We ran r2SCAN on IrB<sub>4</sub> [R-3m] and found that its conventional cell volume (hexagonal axes) is 125.8 Å³ and its number of formula units Z is 3.
When SnSiO<sub>4</sub> [Cmmm] is calculated with PBEsol, the conventional cell volume is 119.4 Å³ and the number of formula units Z is 2.
When niobium(IV) carbide (NbC) [P-6m2] is calculated with PBEsol, the conventional cell volume is 22.66 Å³, the number of formula units Z is 1 and the volume per atom is 11.33 Å³.
When NbTaNaKO<sub>6</sub> [F-43m] is calculated with PBE, the conventional cell volume is 512.0 Å³ and the number of atoms in the cell is 40.